crystal & space group & system & functional & result \\
\hline
Rb2CuClF3 & Aea2 & - & r²SCAN shifted to the HSE06 gap & refractive index n along [100] at λ = 589 nm 1.51; real part of the refractive index for E ∥ b at 589 nm 1.51; refractive index n_c at 589 nm 1.54 \\
CuAlTeS & Cc & - & r²SCAN & electron–LO-phonon coupling constant α_e 0.227; E_b (electron polaron) 9.9 meV; electron effective mass including polaronic renormalisation 0.22 mₑ; hole Fröhlich coupling constant 0.387; polaron binding energy for holes 17 meV; hole-polaron mass m_pol 0.53 mₑ \\
Zn2MnTa2O8 & C2/c, no. 15 & T/K = 300 & r²SCAN+U & ω at 50% κ_ph accumulation 48 cm^-1; ω at 90% κ_ph accumulation 170 cm^-1 \\
Cs2HfO3(100) surface & Cmcm, no. 63 & - & r²SCAN+rVV10 & valence band maximum below the vacuum level 3.66 eV \\
Na2TlSbBr6 & R3, no. 146 & - & r²SCAN+rVV10 & ⟨V_Bader⟩(Na) 9.6 Å^3; ⟨V_Bader⟩(Tl) 32.8 Å^3; ⟨V_Bader⟩(Sb) 21.0 Å^3; ⟨V_Bader⟩(Br) 41.1 Å^3 \\
CuSeO4 & C2/c & - & r²SCAN+U & average volume per atom 14.2 Å³ per atom \\
TbRhIn5(001) surface & P4/mmm, no. 123 & terminated by 2 In over Rh and, on the other side, terminated by TbIn over 2 In & r²SCAN & average surface energy of the two slab faces 0.96 J/m²; average tensile surface stress (τ_11 + τ_22)/2 1.5 N/m \\
K2ThSeS2 & C2/m, no. 12 & - & r²SCAN+rVV10 & electron density-of-states effective mass 1.2 mₑ; effective density of states in the conduction band at 300 K 3.2e+19 cm^-3; CB1–CB2 separation 0.21 eV; effective hole mass 3.5 mₑ; density of states effective mass of holes 4.0 mₑ; effective DOS N_v (T = 300 K) 2e+20 cm^-3 \\